With PBEsol, we obtain for AgLaF4 (space group P4/mmm, no. 123) a cell volume V of 93.94 Å³ and a number of atoms in the cell of 6.
Calculations on In5As3Se3 (space group Pmm2) with r2SCAN+rVV10 yield a unit-cell volume of 319.3 Å³, a number of formula units Z of 1 and a volume per atom of 29.03 Å³.
With r2SCAN+rVV10, we obtain for TiHfS4 (space group P-3m1, no. 164) a volume of the conventional unit cell of 499.3 Å³ and a number of formula units Z of 4.
With AM05, we obtain for MoTa3N2 (space group P3m1, no. 156) a volume of the conventional unit cell (6 atoms) of 77.47 Å³.